At the HSE06 with spin–orbit coupling level, n-type carriers in CaRhF5 [C2/c, monoclinic] shows a Seebeck coefficient at 900 K (doping 1e+18 per cm³) of -782 μV/K, a Seebeck coefficient at 900 K (doping 1e+19 per cm³) of -584 μV/K, a Seebeck coefficient at 900 K (doping 1e+20 per cm³) of -385 μV/K and a Seebeck coefficient at 900 K (doping 1e+21 per cm³) of -184 μV/K.
According to r²SCAN, CaSc4Cu5 [P4/mmm, tetragonal] has a colour CIELAB (L*) of 71, a colour CIELAB (a*) of 7, a colour CIELAB (b*) of 16 and a colour CIELAB (C*) of 17.
According to DSH, a zirconium dopant on a scandium site (Zr_Sc) in ScSi2TaO8 [I-4, tetragonal] (1 in 4) has a calculated gap between filled and empty levels of 0.000 eV, a net spin moment of the cell of 1 μB and a largest spin moment on one atom of 0.137 μB.
At the HSE06 level, Na3LaPu2Se6 [C2/m, monoclinic] shows a calculated band gap of 1.88 eV.
According to r2SCAN+U, Ca2TiVO6 [P21/c, monoclinic] has a bulk modulus of 190 GPa.
At the r²SCAN level, MoMnNi6 [P4/mmm, tetragonal] shows a volume of 11.4 Å³/atom.
According to r2SCAN+rVV10, P-6m2 MoP(10-10) on P21/c Ba3As14(001) (remark: this method failed a lab check: work of separation) has a work of separation of 0.58 J/m².
At the vdW-DF3-opt2 level, Rb2YBiS4 [P2/m, monoclinic] shows a formation energy of -1.50 eV/atom.
At the LDA level, Ca2SnSe2S [Imm2, orthorhombic] (+0.75% biaxial strain in the (001) plane) shows a volume of 24.6 Å³/atom.
At the r2SCAN+rVV10 with HSE06 band edges level, NbAs(103) (I41md) on a LiC(101) (Immm) substrate (remark: this method failed a lab check: a barrier's change between two metals on one substrate) shows an electron barrier of 1.81 eV and a hole barrier of 2.83 eV.
At the PBEsol level, MnCu3 [I4/mmm] shows a current weighted mean free path at 300 K of 34 nm and a currents spin polarisation towards the majority of 77 %.
According to r²SCAN, CaRu2Ga2C [P4/mmm, tetragonal] has a states at the Fermi level per eV per atom of its element (Ca 3d) of 0.14, a states at the Fermi level per eV per atom of its element (Ru 4d) of 0.31, a states at the Fermi level per eV per atom of its element (Ga 4s) of 0.034, a states at the Fermi level per eV per atom of its element (Ga 4p) of 0.19 and a states at the Fermi level per eV per atom of its element (C 2p) of 0.068.
At the HSE06 level, Sc6AlN7 [Immm, orthorhombic] (+1.6% biaxial strain in the (001) plane, other dimensions held) shows a mean distance to the nearest neighbour of 2.210 Å, a shortest distance from N to its first shell of neighbours of 2.145 Å and a longest distance from N to its first shell of neighbours of 2.276 Å.
According to r²SCAN, silver bismuthate [R-3, rhombohedral] has a nearest neighbours (Bi–O) of 2.12 Å and a nearest neighbours (Ag–O) of 2.33 Å.
At the HSE06 with spin–orbit coupling level, n-type carriers in Ba3Sr3Sb2N2 [P63/mmc, hexagonal] shows a Seebeck coefficient at 900 K (doping 1e+18 per cm³) of -636 μV/K, a Seebeck coefficient at 900 K (doping 1e+19 per cm³) of -440 μV/K, a Seebeck coefficient at 900 K (doping 1e+20 per cm³) of -252 μV/K and a Seebeck coefficient at 900 K (doping 1e+21 per cm³) of -101 μV/K.
According to r2SCAN+rVV10 with HSE06 band edges, a cadmium-on-indium antisite (Cd_In) in CdIn2GeAs4 [I-42m, tetragonal] (in the growth that favours it most) has a formation energy with Fermi level in mid gap of 0.41 eV.
At the PBEsol level, WNi8 [I4/mmm, tetragonal] (-1.2% uniaxial strain along [100]) shows a density of states within about 0.2 eV of the Fermi level of 1.212 states/eV per atom, an energy relative to the unstrained cell of 1.429 meV/atom and a uniaxial stress, positive in tension of -3.732 GPa.
According to r²SCAN, CaRhP [P63/mmc, hexagonal] has a density of 4.934 g/cm³, a mean distance to the nearest neighbour of 2.568 Å, a lattice constant a of 3.949 Å, a lattice constant c of 8.671 Å and a mean distance from the Rh site to its 3 nearest neighbours of 2.280 Å.
At the PBEsol level, RaAs2O6 [P-31m, trigonal] shows a volume of 14.1 Å³/atom.
According to r²SCAN, LaNb6Sn6 [Immm, orthorhombic] has an interband ε2 (3 eV) of 16 and an interband ε2 (5 eV) of 13.
According to r²SCAN, La5FeZn2 [Pbam, orthorhombic] has an electrons per atom (filled shells, Zn 3d) of 9.9 and a band centre from the Fermi level (filled shells, Zn 3d) of -7.07 eV.
According to r²SCAN, Ir2Cu2Zn3 [P-1, triclinic] has an absorption of a small sphere in water (400 to 700 nm) of 15 μm²/μm³ and an absorption of a small sphere in water (700 to 1350 nm) of 5.1 μm²/μm³.
At the AM05 level, Mn4Pd3Ni [P4/mmm] (remark: doubtful: it includes the strain energy of another functional's geometry) shows a formation energy of -0.02 eV/atom.
At the r²SCAN level, scheelite-type HfSiO4 [I41/a] (at 300 K) shows a frequency below which heat is carried (50%) of 76 cm-1 and a frequency below which heat is carried (90%) of 306 cm-1.